Q: What does r2SCAN+rVV10 give for tetragonal Hf4PdBa5O14 (No. 83)?
A: The total magnetic moment is 0.00 μB per formula unit.